Calculated properties

Calculations on MoNb₆Ni (I4/mmm, No. 139) with r²SCAN yield a Fermi-level DOS projected onto Nb 4d orbitals (per eV per Nb atom) of 0.64, a Fermi-level DOS projected onto Mo 4d orbitals (per eV per Mo atom) of 0.53 and a Fermi-level DOS projected onto Ni 3d orbitals (per eV per Ni atom) of 0.48.
With r²SCAN, we obtain for SrAlSn3 (I4mm) a Fermi-level DOS projected onto Sr 4d orbitals (per eV per Sr atom) of 0.20, a Fermi-level DOS projected onto Al 3p orbitals (per eV per Al atom) of 0.16, a Fermi-level DOS projected onto Sn 5s orbitals (per eV per Sn atom) of 0.059 and a Fermi-level DOS projected onto Sn 5p orbitals (per eV per Sn atom) of 0.31.
With r²SCAN, we obtain for Ir₃Y₂Zr (P6₃/mmc, No. 194) a Fermi-level DOS projected onto Y 4d orbitals (per eV per Y atom) of 0.41, a Fermi-level DOS projected onto Zr 4d orbitals (per eV per Zr atom) of 0.70 and a Fermi-level DOS projected onto Ir 5d orbitals (per eV per Ir atom) of 0.24.
Calculations on CoFe₅Pt₄ (Pmmm, No. 47) with r²SCAN yield a Fermi-level DOS projected onto Fe 3d orbitals (per eV per Fe atom) of 0.72, a Fermi-level DOS projected onto Co 3d orbitals (per eV per Co atom) of 0.48 and a Fermi-level DOS projected onto Pt 5d orbitals (per eV per Pt atom) of 0.20.
With r²SCAN, we obtain for Au₆InPd₅ (Cmmm, No. 65) a Fermi-level DOS projected onto Pd 4d orbitals (per eV per Pd atom) of 0.41, a Fermi-level DOS projected onto Au 5d orbitals (per eV per Au atom) of 0.13, a Fermi-level DOS projected onto In 5s orbitals (per eV per In atom) of 0.12 and a Fermi-level DOS projected onto In 5p orbitals (per eV per In atom) of 0.35.
Calculations on TbNiB4 (I4/mmm) with r²SCAN yield a Fermi-level DOS projected onto Tb 5d orbitals (per eV per Tb atom) of 0.42, a Fermi-level DOS projected onto Ni 3d orbitals (per eV per Ni atom) of 0.64 and a Fermi-level DOS projected onto B 2p orbitals (per eV per B atom) of 0.14.
Calculations on BaNiSi (P4/nmm, No. 129) with r2SCAN+rVV10 yield a Fermi-level DOS projected onto Ba 5d orbitals (per eV per Ba atom) of 0.53, a Fermi-level DOS projected onto Ni 3d orbitals (per eV per Ni atom) of 0.47 and a Fermi-level DOS projected onto Si 3p orbitals (per eV per Si atom) of 0.34.
Calculations on Sr2PtAgN (P4/mmm) with r²SCAN yield a Fermi-level DOS projected onto Sr 4d orbitals (per eV per Sr atom) of 0.35, a Fermi-level DOS projected onto Pt 5d orbitals (per eV per Pt atom) of 0.29, a Fermi-level DOS projected onto Ag 4d orbitals (per eV per Ag atom) of 0.014 and a Fermi-level DOS projected onto N 2p orbitals (per eV per N atom) of 0.26.
Calculations on GaPdPtZn (F-43m, No. 216) with r²SCAN yield a Fermi-level DOS projected onto Pd 4d orbitals (per eV per Pd atom) of 0.30, a Fermi-level DOS projected onto Pt 5d orbitals (per eV per Pt atom) of 0.32, a Fermi-level DOS projected onto Zn 3d orbitals (per eV per Zn atom) of 0.009, a Fermi-level DOS projected onto Ga 4s orbitals (per eV per Ga atom) of 0.079 and a Fermi-level DOS projected onto Ga 4p orbitals (per eV per Ga atom) of 0.43.
With r²SCAN, we obtain for AuCaGeLa (F-43m, No. 216) a Fermi-level DOS projected onto Ca 3d orbitals (per eV per Ca atom) of 0.052, a Fermi-level DOS projected onto La 5d orbitals (per eV per La atom) of 0.14, a Fermi-level DOS projected onto La 4f orbitals (per eV per La atom) of 0.043, a Fermi-level DOS projected onto Au 5d orbitals (per eV per Au atom) of 0.008, a Fermi-level DOS projected onto Ge 4s orbitals (per eV per Ge atom) of 0.015 and a Fermi-level DOS projected onto Ge 4p orbitals (per eV per Ge atom) of 0.092.
With r²SCAN, we obtain for CdGd₄Ru (F-43m, No. 216) a Fermi-level DOS projected onto Gd 5d orbitals (per eV per Gd atom) of 0.76, a Fermi-level DOS projected onto Gd 4f orbitals (per eV per Gd atom) of 0.030, a Fermi-level DOS projected onto Ru 4d orbitals (per eV per Ru atom) of 0.29 and a Fermi-level DOS projected onto Cd 4d orbitals (per eV per Cd atom) of 0.010.
With r²SCAN, we obtain for AgLa₂ (I4/mcm, No. 140) a Fermi-level DOS projected onto La 5d orbitals (per eV per La atom) of 1.37, a Fermi-level DOS projected onto La 4f orbitals (per eV per La atom) of 0.12 and a Fermi-level DOS projected onto Ag 4d orbitals (per eV per Ag atom) of 0.044.